Calculated properties

- AsS (arsenic(II) sulfide) (Pbcn, #60), Ge_As defect: the study of a defect (r2SCAN+rVV10, against HSE06's band edges) ΔH_f of the defect at E_F = E_VBM + E_g/2 in its most favorable growth limit 0.56 eV
- beta-triboron silicide, Al_Si defect: the study of a defect (r2SCAN, against HSE06's band edges) ΔH_f of the defect at E_F = E_VBM + E_g/2 in its most favorable growth limit 1.28 eV
- LiBeSb (F-43m), interstitial H: the study of a defect (r2SCAN, against HSE06's band edges) ΔH_f of the defect at E_F = E_VBM + E_g/2 in its most favorable growth limit 1.60 eV
- epsilon-Bi2O3 (Pccn), interstitial F: the study of a defect (r2SCAN, against HSE06's band edges) ΔH_f of the defect at E_F = E_VBM + E_g/2 in its most favorable growth limit 0.26 eV, E_f(F_i) at E_F = E_VBM + E_g/2 with μ_F at its elemental value -2.93 eV
- ordered Mg0.5Hg0.5Se0.5S0.5 (R3m, #160), Br_i defect: the study of a defect (r2SCAN+rVV10, against HSE06's band edges) ΔH_f of the defect at E_F = E_VBM + E_g/2 in its most favorable growth limit 1.98 eV, formation energy of the interstitial with the Fermi level at midgap, referenced to the pure element 0.90 eV
- Al7As5S3 (Pmc21), Ge on As's site: the study of a defect (r2SCAN+rVV10, against HSE06's band edges, with one trapped carrier's self-interaction removed) ΔH_f of the defect at E_F = E_VBM + E_g/2 in its most favorable growth limit 0.67 eV
- MgTiN2 (R-3m, #166), Na_Mg defect: the study of a defect (r2SCAN, against HSE06's band edges) ΔH_f of the defect at E_F = E_VBM + E_g/2 in its most favorable growth limit 1.33 eV
- Se2S7 (P3_1, #144), As_Se defect: the study of a defect (r2SCAN+rVV10, against HSE06's band edges) ΔH_f of the defect at E_F = E_VBM + E_g/2 in its most favorable growth limit 1.05 eV
- ZrRuTe (F-43m, #216), H_i defect: the study of a defect (r2SCAN+rVV10, against HSE06's band edges) ΔH_f of the defect at E_F = E_VBM + E_g/2 in its most favorable growth limit 1.58 eV
- Zn2InSbN4 (I-4), O on N's site: the study of a defect (r2SCAN+rVV10, against HSE06's band edges) ΔH_f of the defect at E_F = E_VBM + E_g/2 in its most favorable growth limit -0.18 eV